First-principles data

r2SCAN predicts that monoclinic Cu2FeCa3O6 (C2/m, no. 12) has a unit cell volume (24 atoms) of 282.4 Å³. LDA predicts that MoSi2-type AlAu2 (I4/mmm) has a unit cell volume (Z = 2) of 94.93 Å³.